Calculated properties

crystal & space group & experiment & theory & result \\
\hline
Ca$_{2}$MgPt$_{2}$In$_{3}$ & Cm & - & DFT-r2SCAN & energy above the hull (EAH) 3 meV atom⁻¹; energy of cohesion 3.86 eV/atom; DOS(E$_{F}$) 0.44 per eV per atom; unenhanced Sommerfeld coefficient γ 8.32 mJ/(mol K²); crystal density 7.71 g/cm3; SOC-corrected formation energy -0.793 eV/atom \\
SrScO & P2/m & - & PET-OMat, harmonic, on a structure that the potential relaxed and DFT didn't & first phononic band gap edge ratio from a machine-learned interatomic potential (upper/lower, 1 when there is no gap) 1; zero-point vibrational energy (ZPVE) from a machine-learning interatomic potential 41.1 meV atom⁻¹; S$_{vib}$ (298 K, MLIP) 94.2 J/(mol K) \\
tetragonal perovskite potassium manganese fluoride (KMnF3) & I4/mcm & KMnF3 (cubic perovskite, Pm-3m): heat capacity 115.1 J/(mol K) (298 K) & r²SCAN+U & heat capacity at 50 K and constant volume 33.0 J/(mol K); heat capacity at 100 K and constant volume 70.5 J/(mol K); heat capacity at 200 K and constant volume 102.0 J/(mol K); heat capacity at 298 K and constant volume 113.0 J/(mol K); heat capacity at 600 K and constant volume 121.5 J/(mol K); heat capacity at 1000 K and constant volume 123.5 J/(mol K) \\
Cu3ZnCo4O12 & Im-3 & - & r²SCAN+U & energy above the hull (EAH) 168 meV atom⁻¹; DOS(E$_{F}$) 0.33 per eV per atom; unenhanced Sommerfeld coefficient γ 15.4 mJ/(mol K²); crystal density 6.50 g/cm3 \\